First-principles data

r2SCAN predicts that EuAu4Ge2 (Cmmm) has a unit cell volume of 279.9 Å³ and a number of atoms in the cell of 14.